First-principles data

Calculations on Na₄CP₂O₇·2H₂O (space group P4̄, No. 81) with r²SCAN+rVV10 yield an elastic constant (C11) of 64.9 GPa, an elastic constant (C12) of 30.5 GPa, an elastic constant (C13) of 23.6 GPa, an elastic constant (C33) of 94.5 GPa, an elastic constant (C44) of 18.8 GPa and an elastic constant (C66) of 26.5 GPa.
With r2SCAN meta-GGA, we obtain for the (11-23) surface of YSc3(BO3)4 (space group R32) (ending in half a plane of O over half a plane of Sc, B, 2 O, 2 O (out of 3 O), half a plane of B, Sc, 2 O, 2 O and B, from the bulk band edges) a surface ionization energy of 7.06 eV.
Calculations on the Y-Au-Zn-Al compound YAuZn₂Al (space group Imm2, No. 44) with r2SCAN meta-GGA yield a states at the Fermi level of 0.44 per eV per atom.
With r²SCAN+rVV10, we obtain for RbLiSiAs2 (space group C2/m) a field gradient Vzz (Rb) of 3.50 ×10²¹ V/m², a field gradient's asymmetry (Rb) of 0.39, a quadrupole coupling size (Rb) of 11.3 MHz, a highest NQR line (Rb) of 5.79 MHz, a field gradient Vzz (Li) of -0.082 ×10²¹ V/m² and a field gradient's asymmetry (Li) of 0.24.
With r²SCAN + spin-orbit coupling, we obtain for the zinc thorium nitride ZnThN₂ (space group R3̄m, No. 166) a r2SCAN gap with the coupling of 2.12 eV.
Calculations on NbRu2Ni (space group P4/mmm) with r2SCAN meta-GGA yield a lowest optical phonon at the zone centre (negative if imaginary) of 159.0 cm⁻¹.
Calculations on the potassium gold bismuth arsenide K₄Au₂BiAs (space group Amm2, No. 38) with r²SCAN+rVV10 yield a hole mass (along c) of 1.5 m_e, a hole mass (along a) of 1.6 m_e and a hole mass (along b) of 3.6 m_e.
Calculations on Mn3Ni9Ga4 (space group Pm-3m) with r2SCAN meta-GGA yield a site moments (Mn) of 3.67 μB.
Calculations on the Ti-W compound TiW (space group Fd3̄m, No. 227) with r²SCAN + spin-orbit coupling yield a spin magnetisation of 0.36 T.
With r2SCAN meta-GGA, we obtain for ErFO₃Se (space group P2₁/c, No. 14) a highest phonon frequency of 876 cm-1, a highest longitudinal phonon frequency at gamma of 876 cm-1, a mean phonon frequency of 335 cm-1, a Debye temperature of the mean phonon frequency of 642 K, a widest phonon gap of 107 cm-1 and a zero point energy of 62.2 meV/atom.
Calculations on the zinc indium oxide Zn₃In₂O₆ (space group R3m, No. 160) with r²SCAN+D3(BJ)-ATM yield an energy of formation of -1.66 eV per atom.
With r²SCAN+rVV10, we obtain for NiS₂Se₄Ta₂ (space group C2/m, No. 12) an energy of formation of -0.84 eV per atom.